Computed values

Calculations on Cs4KZn3F12 in Im-3m with r²SCAN yield an unscreened Drude plasma energy of 0.61 eV, a position of the lowest plasmon resonance of 0.71 eV, a width Δ(ħω) of the transparency band above the plasmon of 2.00 eV, a fraction of incident sunlight absorbed by an opaque specimen of 93 %, a light transmittance τv of a 10 nm layer of 98 % and an avg. Im ε_inter for λ from 800 to 2500 nm of 0.35.
Calculations on FeNiSb6 in Pn-3 with r²SCANh yield a net spin moment of 0.00 μB/atom.
Calculations on Na3Sr2OsO6 in C2/m with r²SCAN yield an absolute local spin moment on Os including SOC of 1.39 μ_B.
With r²SCAN, we obtain for Pd4Pt15Ag in P4/mmm an average QTAIM atomic volume of Pd of 13.5 Å^3, an average QTAIM atomic volume of Pt of 15.9 Å^3 and an average QTAIM atomic volume of Ag of 13.2 Å^3.
Calculations on Y6AsP5 in C2/m with r²SCAN yield an elastic constant C46 of 17.1 GPa.
Calculations on P63/mmc Os(0001) on C2/c SrSiO3(10-1) with r²SCAN+rVV10 yield a minimum distance across the interface d_min of 2.05 Å and an interface dipole of 1.19 eV.
Calculations on C12H6S6 in C2/c with B3LYP yield a calculated lowest direct bandgap of 2.118 eV.
Calculations on NbFeRh2 in P4/mmm with r²SCAN yield an avg. Im ε_inter for λ from 800 to 2500 nm of 22.
With r²SCAN, we obtain for Ir6Sn5B2 in P-62m a sum of the 0 K compliance matrix elements S11 and S12 of 2.63 1/TPa, a compliance coefficient S13 (0 K) of -0.65 1/TPa and a compliance coefficient S33 (0 K) of 2.68 1/TPa.
Calculations on the (021) surface of BaLaSi2 in Cmcm (La termination above Si) with r²SCAN yield a γ_surf of 0.64 J/m^2.
Calculations on InGaN2 in Pmc2_1 with r²SCAN yield a modulus of the gallium nuclear quadrupole coupling e²Qq/h of 7.90 MHz and a highest NQR transition frequency for Ga of 4.38 MHz.
Calculations on Sr2ZnAl7 in P4mm (spin-orbit: if heavy) with phonons alone in r²SCAN, at 300 K yield a phonon-limited electrical resistivity at room temperature of 16.60 uOhm cm and an electron mean free path λ at room temperature (r2SCAN, with any SOC correction) of 16.0 nm.